DFT-r2SCAN run on Sc3InAl [Cmcm] finished: electrons outside the atoms per formula unit = 0.45
r2SCAN+rVV10 run on At2 Cl3 Rb6 [#12] finished: electrons outside the atoms per formula unit = 0.45
DFT-r2SCAN run on Bi1 Pd6 Sc12 [#204] finished: electrons outside the atoms per formula unit = 0.03
r2SCAN+rVV10 run on Br1 O1 Th1 [#166] finished: electrons outside the atoms per formula unit = 0.09